Within r2SCAN+rVV10 with HSE06 band edges, Pnma LaYO3(110) on R-3m Ba3Nb2O8(0001) is found to have a valence offset (film less substrate) of 1.76 eV and a conduction offset (film less substrate) of 1.93 eV.
the orthorhombic calcium titanate (010)/cubic strontium titanate (100) interface was studied in r2SCAN+rVV10 with HSE06 band edges, where its valence offset (film less substrate) equals -0.400 eV and its conduction offset (film less substrate) equals 0.191 eV.
P42/mnm SnO2(100) on Fd-3m ZnAl2O4(110) was studied in r2SCAN+rVV10 with HSE06 band edges, where its valence offset (film less substrate) equals -0.56 eV and its conduction offset (film less substrate) equals -3.75 eV.
Within r2SCAN+rVV10 with HSE06 band edges, R-3 CaMgC2O6(10-14) on P63mc AlN(10-10) is found to have a valence offset (film less substrate) of -1.73 eV and a conduction offset (film less substrate) of -0.18 eV.